DFT results

When HfZrMoN3 (P63mc) is calculated with PBEsol (remark: doubtful), the resistivity ρ at 300 K is 135.5 μΩ-cm.

When monoclinic TmNiO₃ is calculated with r2SCAN+U, the N_V (300 K) is 2.4e+19 cm^-3, the spacing between the uppermost valence band and the next one of like spin is 0.00 eV and the splitting between the highest spin-up and highest spin-down valence states is 0.76 eV.

We ran r2SCAN on CuIn5S8 (F-43m) (at 300 K) and found that its κ_lat is 3.5 W m⁻¹ K⁻¹, its isotopically pure lattice thermal conductivity is 3.5 W m⁻¹ K⁻¹, its κ_ph with boundary scattering for 100 nm grains is 2.0 W m⁻¹ K⁻¹, its lattice heat diffusivity is 2.0 mm²/s, its ρc_v is 1.73 MJ/(m³ K) and its heat-capacity-weighted anharmonic phonon linewidth as a percentage of frequency is 2.6.

When α-NiS is calculated with revPBE (remark: in its own antiferromagnetic order), the magnetic moment per atom is 0.00 μ_B/atom.

We ran r2SCAN on Mn₄GaSe₈ (F4̄3m) and found that its saturation magnetization is 0.61 T and its P(E_F) is 94 %.

When Be2SnGeP4 (I-4) (-0.5% biaxial strain in the (001) plane) is calculated with r2SCAN, the V/N is 18.6 Å^3/atom.

When FeNi₂CuN (P4/mmm) is calculated with r2SCAN, the lattice parameter a is 3.735 Å, the cell length c is 3.747 Å, the mass density is 7.967 g/cm3, the avg. NN distance r_NN is 2.023 Å and the Fe–neighbour distance averaged over the 2 closest atoms is 1.873 Å.

We ran r2SCAN on Pr₃Ni₄Ge₄ (Immm) and found that its plasma frequency is 3.60 eV, its RMS Fermi velocity is 3.56 ×10⁵ m/s, its ρ_0λ product is 14.8 ×10⁻¹⁶ Ω m², its smallest principal plasma frequency is 2.76 eV, its maximum Drude plasma frequency is 4.15 eV and its ρλ along the most favorable axis is 11.5 ×10⁻¹⁶ Ω m².

When Hf₂Au₂CuZnAl₂ (P4̄m2) is calculated with HSE12, the V/N is 16.8 Å^3/atom.

We ran r2SCAN+U on AcCo₄O₈ (C2/m) and found that its m_e* (DOS) is 6.6 m₀, its electron effective density of states (Nc) at 300 K is 4.2e+20 cm^-3, its energy separation to the next conduction band of the same spin is 0.28 eV, its hole effective mass is 2.5 m₀, its valence-band density-of-states effective mass is 2.2 m₀ and its N_V (300 K) is 8.3e+19 cm^-3.

When negative charge carriers (e⁻) in MgZrPt₂Sb₂ (I4̄2d) is calculated with HSE06+SOC, the (S²σ/τ)_max at T = 300 K is 9.6 ×10¹⁰ W/(m K² s), the (S²σ/τ)_max at T = 600 K is 29 ×10¹⁰ W/(m K² s) and the (S²σ/τ)_max at T = 900 K is 46 ×10¹⁰ W/(m K² s).

We ran r2SCAN on Sc3NiSi3 (C2/m) and found that its rms vibrational amplitude of Si in the a direction at 298 K is 0.077 Å, its RMS atomic displacement (Si, b axis, 298 K) is 0.069 Å and its root-mean-square displacement of silicon along the c axis at 298 K is 0.072 Å.